DFT results

Formula & Symmetry & Case & Functional & Result \\
\hline
PbCdBr2I2 & C2/m & under +3.38% shear between [010] and [001] & PET-OMat-S+D3(BJ) (machine-learned potential) & softest optical mode frequency at q = 0 (negative if unstable) 29.34 cm-1 \\
hafnium tin antimonide Hf2SnSb3 & P-4m2 & +0.75% equibiaxial strain in (100) & PBEsol & softest optical mode frequency at q = 0 (negative if unstable) 61.89 cm-1 \\
intermetallic Cd6Zn & R-3 & - & HSE12s & softest optical mode frequency at q = 0 (negative if unstable) 40.97 cm-1 \\
B1 NbC & - & uniaxial strain ε = +1.5% along [111] & MEAM (force field) & softest optical mode frequency at q = 0 (negative if unstable) 514.4 cm-1 \\
intermetallic YZnGa & P6_3mc & - & r2SCAN & softest optical mode frequency at q = 0 (negative if unstable) 110.8 cm-1 \\
intermetallic W6PtAl & Pm-3 & - & PBEsol & softest optical mode frequency at q = 0 (negative if unstable) 106.3 cm-1; λ 0.287; electronic mean free path ℓ at 300 K 7.179 nm \\
lonsdaleite-type Sn & - & -0.5% equibiaxial strain in (0001) & MACE-MPA-0 (machine-learned potential) & softest optical mode frequency at q = 0 (negative if unstable) 36.81 cm-1 \\
cubic perovskite SrFeO3 & Pm-3m & +1.5% biaxial strain in the (110) plane & SevenNet-0 (machine-learned potential) & softest optical mode frequency at q = 0 (negative if unstable) 100.1 cm-1 \\
Cs2Na3LiSbAs & Pm & - & LDA & softest optical mode frequency at q = 0 (negative if unstable) 32.43 cm-1 \\
ZnAlAsSe & R3m & - & PBEsol+D3(BJ) & softest optical mode frequency at q = 0 (negative if unstable) 56.37 cm-1 \\
intermetallic ScHfZnGa & P4mm & - & PET-OMat-S (machine-learned potential) & softest optical mode frequency at q = 0 (negative if unstable) 115.3 cm-1 \\
bismuth tantalum oxide BiTaO4 & I4_1/a & - & r2SCAN & softest optical mode frequency at q = 0 (negative if unstable) 59.93 cm-1; average ε∞ 5.460; orientationally averaged refractive index in the long-wavelength limit 2.337; birefringence Δn (ne − no) -0.096 \\
aluminum telluride Al2Te3 & I4_1md & - & r2SCAN & softest optical mode frequency at q = 0 (negative if unstable) 36.19 cm-1 \\
SnPb3Se2Te2 & Cmmm & - & MACE-MPA-0 (machine-learned potential) & softest optical mode frequency at q = 0 (negative if unstable) -71.95 cm-1 \\
intermetallic BaAg4La & F-43m & - & PBEsol & softest optical mode frequency at q = 0 (negative if unstable) 64.29 cm-1 \\
intermetallic SrHfAu2 & P4/mmm & - & SevenNet-l3i5 (machine-learned potential) & softest optical mode frequency at q = 0 (negative if unstable) 47.68 cm-1 \\